Simulation summary

Crystal; Space group; Case; Theory; Remark; Result
HoIrGe2; Immm; -; r2SCAN; -; "vibrational free energy (50 K) 27 meV/atom; vibrational free energy (100 K) 22 meV/atom; vibrational free energy (200 K) 0.0 meV/atom; vibrational free energy (298 K) -33 meV/atom; vibrational free energy (600 K) -178 meV/atom; vibrational free energy (1000 K) -429 meV/atom"
Sr2H3I(0001) slab; #164; top layer half a layer of I, then Sr; r2SCAN; -; outer atoms move out from slab middle (I) -0.12 Å
CoPt3Ge4; #6; -; r2SCAN; -; "log moment slope with log volume 4.13; hydrostatic bulk modulus 151 GPa"
Ag2S2O7 (silver(I) disulfate); #2; -; HSE06; -; "electronic permittivity 2.87; refractive index 1.70; birefringence 0.036; reflectance below the gap 0.067; electronic polarisability 13.1 Å³ per formula unit"
amorphous HfO2; -; N on O's site; HSE06; "this method missed its lab check; a learned potential made the glass"; "standard deviation over sites of the vertical level above valence band (charge 0 to +1) 0.18 eV; standard deviation over sites of the vertical level above valence band (charge 0 to -1) 0.34 eV; standard deviation over sites of the vertical level above valence band (charge -1 to 0) 0.38 eV"
MgTa6C3S6; #12; -; r2SCAN; -; elastic constant (C46) -4.4 GPa
DyCrTeO6; #163; -; r2SCAN+U; 4f levels left out; "energy above hull 0.0 meV/atom; density 6.60 g/cm³; net moment without 4f moments 0.00 μB per formula unit; formation energy with spin-orbit coupling -2.410 eV/atom"
C14H11CdClN4S; #2; -; r2SCAN+rVV10 shifted to the HSE06 gap; -; "refractive index at 589 nm (at 39° from a) 1.63; refractive index at 589 nm (nearly perpendicular to the ac plane) 2.04; refractive index at 589 nm (at 16° from c) 2.44"
In2AlPS3; #8; -; r2SCAN+rVV10; -; volume 25.0 Å³ per atom
V2Cr4Ge3C3; #15; -; r2SCAN; -; resistivity times mean free path along worst axis 32.9 ×10⁻¹⁶ Ω m²
Mg36TcIr17; P4/mmm; -; r2SCAN; -; "shear modulus 52 GPa; Young's modulus 130 GPa"
C20H13ClN2O3S; #2; -; r2SCAN+rVV10; -; "electrons per atom (filled shells, C 2p) 2.8; band centre from the valence band top (filled shells, C 2p) -4.75 eV; electrons per atom (filled shells, H 1s) 0.7; band centre from the valence band top (filled shells, H 1s) -5.56 eV; electrons per atom (filled shells, O 2p) 4.5; band centre from the valence band top (filled shells, O 2p) -3.42 eV"
trigonal GST-225; -; -; r2SCAN+rVV10; -; "rms displacement at 298 K (Ge, c) 0.148 Å; rms displacement at 298 K (Ge, perpendicular to c) 0.124 Å; rms displacement at 298 K (Sb, c) 0.156 Å; rms displacement at 298 K (Sb, perpendicular to c) 0.106 Å; rms displacement at 298 K (Te, c) 0.136 Å; rms displacement at 298 K (Te, perpendicular to c) 0.102 Å"
HoCo3Cu2; #191; -; r2SCAN; -; "width of hyperbolic range 0.00 eV; mean interband ε2 from 800 to 2500 nm 41"
Ba4Sb2O9; #15; -; HSE06; -; theoretical band gap 2.85 eV
NbMnAl; #74; -; r2SCAN; -; "quadrupole coupling size (Mn) 12.3 MHz; highest NQR line (Mn) 3.65 MHz; field gradient Vzz (Al) -1.24 ×10²¹ V/m²; field gradient's asymmetry (Al) 0.86; quadrupole coupling size (Al) 4.40 MHz; highest NQR line (Al) 1.19 MHz"
GaAl2N3; I4/mmm; -; PBEsol; -; volume 8.7 Å³ per atom
YCuSi; P63/mmc; -; r2SCAN; -; "electrons per atom (filled shells, Y 4d) 2.1; band centre from the Fermi level (filled shells, Y 4d) -2.71 eV; electrons per atom (filled shells, Cu 3d) 9.7; band centre from the Fermi level (filled shells, Cu 3d) -3.64 eV; electrons per atom (filled shells, Si 3p) 3.5; band centre from the Fermi level (filled shells, Si 3p) -2.64 eV"
Ca16Mg7CuBi16; #1; -; r2SCAN+rVV10; -; "density 5.75 g/cm³; energy above competing phases 17 meV/atom; cohesive energy 3.19 eV/atom; states at Fermi level 0.15 per eV per atom"
C6H12K2MnN8O16; #2; -; r2SCAN+U+rVV10; -; "shear modulus 11.7 GPa; Young's modulus 30.9 GPa; Poisson ratio 0.32; density 2.11 g/cm³; hydrostatic bulk modulus 26.2 GPa; universal anisotropy index 1.7"
BaAg2ZrS4; #23; -; r2SCAN+rVV10 and r2SCAN; -; "largest shear thickness coupling k2 2.8 %; largest clamped film e31f 0.30 C/m²; largest harvesting figure 0.74 GPa"
SrCaAg2As2; #164; -; HSE06; -; theoretical band gap 0.34 eV
Ca2Pd3Au; #166; -; PBEsol; -; "elastic constant C33 190.1 GPa; elastic constant C44 40.00 GPa; Poisson's ratio (Hill average) 0.319; longitudinal speed of sound in a polycrystal 4.370 km/s; transverse speed of sound in a polycrystal 2.255 km/s; elastic Debye temperature 282.2 K"
V10Ga6C; #162; -; HSE06; -; density of states within about 0.4 eV of the Fermi level 0.490 states/eV per atom
WGe2 (tungsten digermanide); #139; -; r2SCAN with spin–orbit coupling; The undoped crystal's own electrons and holes change the coefficient by 10 μV/K or more up to 10²¹ per cm³ at 300 K, up to 10²¹ at 600 K and up to 10²¹ at 900 K, and the second set's often at heavier doping and lower temperature too. Those values, of which some even have their sign reversed, hang on the overlap, and on giving electrons and holes the same relaxation time. HSE06 gives these bands no gap; "undoped conductivity over relaxation time (a, 300 K) 130 ×10¹⁸ per Ω m s; undoped conductivity over relaxation time (a, 600 K) 150 ×10¹⁸ per Ω m s; undoped conductivity over relaxation time (a, 900 K) 160 ×10¹⁸ per Ω m s; undoped conductivity over relaxation time (c, 300 K) 220 ×10¹⁸ per Ω m s; undoped conductivity over relaxation time (c, 600 K) 250 ×10¹⁸ per Ω m s; undoped conductivity over relaxation time (c, 900 K) 280 ×10¹⁸ per Ω m s"
TiIr; #63; 193Ir Mössbauer spectrum; r2SCAN; -; isomer shift against Ir metal (Ir) 1.26 mm/s
Sc6PS4; #63; -; r2SCAN; -; "field gradient Vzz (P) 4.10 ×10²¹ V/m²; field gradient's asymmetry (P) 0.56"
YAgTe2; #113; Zr-on-Y substitution; r2SCAN+rVV10 with HSE06 band edges; -; emission width at 300 K (hole capture at charge 0) 0.22 eV
Ag2CdSnS4; #6; +4.5% uniaxial deformation along [100]; GAM; -; "energy relative to the unstrained cell 7.295 meV/atom; uniaxial stress, positive in tension 1.982 GPa"
TiSi deposited on Ga2AsP (001); -; -; r2SCAN; -; interface energy 0.75 J/m²
SnS2 (tin(IV) sulfide); #227; S self-interstitial; r2SCAN with HSE06 band edges; further charges may be stable; emission width at 300 K (electron capture at charge +1) 0.38 eV
CaPt2Ga4; #62; -; r2SCAN; -; states at the Fermi level 0.37 per eV per atom